Simulation summary

HSE06 run on Cs2CuMnI6 in I4/mmm finished: computed minimum direct energy gap = 0.88 eV
r²SCAN run on matlockite-type SrFBr in P4/nmm finished: mean atomic volume = 22.0 Å³ per atom